Calculated properties

[r2SCAN] Ca2MnGaSe5 in Cmc2_1: energy above the convex hull = 75 meV atom⁻¹, cohesive energy (E_coh) = 3.92 eV/atom, density of states at the Fermi level = 0.19 per eV per atom, bare Sommerfeld coefficient = 4.14 mJ/(mol K²), D_calc = 4.60 g cm⁻³
[r2SCAN] Ca4RuIr2 in C2/m: energy above the convex hull = 2 meV atom⁻¹, cohesive energy (E_coh) = 4.44 eV/atom, density of states at the Fermi level = 0.26 per eV per atom, bare Sommerfeld coefficient = 4.27 mJ/(mol K²), D_calc = 6.69 g cm⁻³, ΔE_f with SOC = -0.307 eV/atom
[r2SCAN] Cu10Al7 in C2/m: energy above the convex hull = 4 meV atom⁻¹, cohesive energy (E_coh) = 4.00 eV/atom, density of states at the Fermi level = 0.20 per eV per atom, bare Sommerfeld coefficient = 8.2 mJ/(mol K²), D_calc = 6.06 g cm⁻³
[r2SCAN] ScCo5Ga7 in Imm2: energy above the convex hull = 44 meV atom⁻¹, cohesive energy (E_coh) = 3.92 eV/atom, density of states at the Fermi level = 0.45 per eV per atom, bare Sommerfeld coefficient = 13.8 mJ/(mol K²), D_calc = 7.80 g cm⁻³
[r2SCAN] Nd12Re5C15 in P-62m (remark: 4f levels left out): energy above the convex hull = 0.0 meV atom⁻¹, density of states at the Fermi level = 0.21 per eV per atom, bare Sommerfeld coefficient = 15.4 mJ/(mol K²), D_calc = 8.41 g cm⁻³, ΔE_f with SOC = -0.391 eV/atom
[r2SCAN+rVV10] Y4PtPTe2 in P2/m: energy above the convex hull = 74 meV atom⁻¹, cohesive energy (E_coh) = 5.59 eV/atom, density of states at the Fermi level = 0.56 per eV per atom, bare Sommerfeld coefficient = 10.64 mJ/(mol K²), D_calc = 6.59 g cm⁻³, ΔE_f with SOC = -1.580 eV/atom
[r2SCAN+rVV10] BaSr3Pd in Cmmm: energy above the convex hull = 5 meV atom⁻¹, cohesive energy (E_coh) = 2.77 eV/atom, density of states at the Fermi level = 0.65 per eV per atom, bare Sommerfeld coefficient = 7.65 mJ/(mol K²), D_calc = 3.60 g cm⁻³
[r2SCAN] manganese aluminum (MnAl) in I4_1/amd: energy above the convex hull = 37 meV atom⁻¹, cohesive energy (E_coh) = 3.70 eV/atom, density of states at the Fermi level = 0.36 per eV per atom, bare Sommerfeld coefficient = 1.70 mJ/(mol K²), D_calc = 4.88 g cm⁻³; vs expt.: MnAl (τ (L1_0), P4/mmm): density = 5.2 g/cm³
[r2SCAN] La2Ag2O5 in C2/m: energy above the convex hull = 63 meV atom⁻¹, cohesive energy (E_coh) = 5.20 eV/atom, density of states at the Fermi level = 0.31 per eV per atom, bare Sommerfeld coefficient = 6.48 mJ/(mol K²), D_calc = 6.96 g cm⁻³
[r2SCAN] MgNbIrCu in F-43m: energy above the convex hull = 102 meV atom⁻¹, cohesive energy (E_coh) = 5.08 eV/atom, density of states at the Fermi level = 1.26 per eV per atom, bare Sommerfeld coefficient = 11.84 mJ/(mol K²), D_calc = 10.17 g cm⁻³, ΔE_f with SOC = -0.283 eV/atom
[r2SCAN] Ir3Ga in I4/mmm: energy above the convex hull = 67 meV atom⁻¹, cohesive energy (E_coh) = 6.21 eV/atom, density of states at the Fermi level = 0.45 per eV per atom, bare Sommerfeld coefficient = 4.20 mJ/(mol K²), D_calc = 18.96 g cm⁻³, ΔE_f with SOC = -0.145 eV/atom
[r2SCAN] CrMnGaC in P-6m2: energy above the convex hull = 7 meV atom⁻¹, cohesive energy (E_coh) = 4.42 eV/atom, density of states at the Fermi level = 0.43 per eV per atom, bare Sommerfeld coefficient = 4.08 mJ/(mol K²), D_calc = 6.70 g cm⁻³
[r2SCAN] VCr4Al in F-43m: energy above the convex hull = 262 meV atom⁻¹, cohesive energy (E_coh) = 3.57 eV/atom, density of states at the Fermi level = 0.42 per eV per atom, bare Sommerfeld coefficient = 5.88 mJ/(mol K²), D_calc = 6.39 g cm⁻³
[r2SCAN] NiRhIrPd in P4mm: energy above the convex hull = 51 meV atom⁻¹, cohesive energy (E_coh) = 5.30 eV/atom, density of states at the Fermi level = 1.01 per eV per atom, bare Sommerfeld coefficient = 9.56 mJ/(mol K²), D_calc = 14.25 g cm⁻³, ΔE_f with SOC = 0.022 eV/atom
[r2SCAN+rVV10] Ca2CuZn2Sb3 in P6_3/mmc: energy above the convex hull = 0.0 meV atom⁻¹, cohesive energy (E_coh) = 3.18 eV/atom, density of states at the Fermi level = 0.01 per eV per atom, bare Sommerfeld coefficient = 0.16 mJ/(mol K²), D_calc = 5.47 g cm⁻³, ΔE_f with SOC = -0.642 eV/atom
[r2SCAN] Sr2Pt4AgZn3 in P-4m2: energy above the convex hull = 74 meV atom⁻¹, cohesive energy (E_coh) = 4.02 eV/atom, density of states at the Fermi level = 0.20 per eV per atom, bare Sommerfeld coefficient = 4.7 mJ/(mol K²), D_calc = 10.58 g cm⁻³, ΔE_f with SOC = -0.624 eV/atom